Computed values

- LiMgH3 (space group R3c): r2SCAN, harmonic, at constant volume constant-volume heat capacity at 298 K (r2SCAN, harmonic approximation) 61.0 J/(mol K)
- tetragonal Sn<sub>2</sub>ClF<sub>7</sub> (space group P4mm, No. 99): r2SCAN+rVV10, harmonic upper-to-lower edge frequency ratio of the lowest phonon band gap (r2SCAN, 1 if no gap) 1.27, DFT-r2SCAN zero point energy 49.8 meV atom⁻¹, harmonic vibrational entropy at 298 K from r2SCAN 276 J/(mol K)
- CsCl-type RhY: PET-OMAD-S (machine-learned potential) average linear CTE at 300 K 10.65 ppm/°C, Grüneisen constant γ at 300 K 1.699, C<sub>p</sub> at 300 K 49.06 J/(mol K), entropy at 298.15 K 78.80 J/(mol K)
- cubic SnPtMgLi (space group F-43m, No. 216): PET-OMAD-S (machine-learned potential) wavenumber of the lowest-lying optical phonon at the Brillouin zone centre (negative if imaginary) 118.2 cm^-1, average linear CTE at 300 K 16.23 ppm/°C, Grüneisen constant γ at 300 K 1.911, C<sub>p</sub> at 300 K 94.12 J/(mol K), entropy at 298.15 K 131.76 J/(mol K)